Compound; Symmetry; Method; Result
L10 PdNi; -; DFT-r2SCAN; "unit cell volume (2 atoms) 25.80 Å³; volume per atom 12.90 Å³"
tetragonal Au5HfY; P4/nmm; DFT-r2SCAN; unit cell volume (14 atoms) 270.1 Å³
triclinic AgSb2Cl12; P-1; vdW-DF2; "unit cell volume 419.7 Å³; number of formula units Z 1"
orthorhombic bismuth titanate; Aea2; DFT-r2SCAN; "unit cell volume 981.2 Å³; number of formula units Z 4; volume per atom 12.91 Å³"
orthorhombic Tl2BaSe4; Cccm; rev-vdW-DF2; "unit cell volume 931.7 Å³; number of formula units Z 4; volume per atom 33.27 Å³"
orthorhombic Hg2AgAsBr2; Pna21; DFT-r2SCAN; "unit cell volume 715.9 Å³; number of formula units Z 4"
α-HGaO2; Pnma; MACE-MPA-0 (machine-learned potential); "unit cell volume (Z = 4) 136.5 Å³; volume per atom 8.529 Å³"
tetragonal indium monotelluride; -; DFT-PBEsol; "unit cell volume (Z = 8) 487.2 Å³; volume per atom 30.45 Å³"
hexagonal Zn3Cs2N2Se; P6/mmm; DFT-PBE; "unit cell volume (Z = 1) 244.8 Å³; volume per atom 30.60 Å³"
rhombohedral GaIn6N6Sb; R3m; DFT-PBEsol; "unit cell volume (hexagonal axes) 711.1 Å³; number of atoms in the cell 42; volume per atom 16.93 Å³"
fluorite-type tin dioxide; -; DFT-r2SCAN; "unit cell volume 130.1 Å³; number of formula units Z 4"
tetragonal Ni2NCl; P42; DFT-PBE; "unit cell volume 232.8 Å³; number of formula units Z 4"
HfZrC2; P4/nmm; SevenNet-l3i5 (machine-learned potential); "unit cell volume 103.0 Å³; number of formula units Z 2"
rhombohedral ordered AlSe0.5S0.5; R3m; PBE+D3; unit cell volume (hexagonal axes, 12 atoms) 279.7 Å³
BiSbSe3; C2/m; PBE+D3(BJ); "unit cell volume 545.2 Å³; number of atoms in the cell 20"
hexagonal BeZrSi; P-6m2; DFT-r2SCAN; unit cell volume (Z = 1) 43.65 Å³